Calculated properties

crystal; space group; case; functional; result; measured
F4 Pd1; Fdd2; F self-interstitial; DFT-HSE06; "(+/0) charge transition level above the VBM 0.64 eV; (+/0) charge transition level below the CBM 2.34 eV; (0/-) charge transition level above the VBM 2.31 eV; (0/-) charge transition level below the CBM 0.67 eV"; -
BaIn2O4; P21/m; La on Ba's site; DFT-HSE06; "(+/0) charge transition level above the VBM 3.67 eV; (+/0) charge transition level below the CBM 0.03 eV"; -
monoclinic HfO2; P21/c; substitutional W on the Hf site paired with the O vacancy; DFT-r2SCAN; "(4+/3+) charge transition level above the VBM 1.60 eV; (3+/2+) charge transition level above the VBM 2.41 eV; (2+/+) charge transition level above the VBM 2.50 eV; (+/0) charge transition level above the VBM 3.04 eV; (0/-) charge transition level above the VBM 3.85 eV; (-/2-) charge transition level above the VBM 4.00 eV"; -
Si; -; N at an interstitial site; DFT-HSE06; "(+/0) charge transition level above the VBM 0.50 eV; (+/0) charge transition level below the CBM 0.65 eV; (0/-) charge transition level above the VBM 0.86 eV; (0/-) charge transition level below the CBM 0.28 eV"; Si (Fd-3m): defect level below the conduction band = 0.142 eV (for N, donor, implanted at 625 C, possibly interstitial N), defect level below the conduction band = 0.142 eV (for N, donor, ion implanted at 625 C, possibly interstitial N)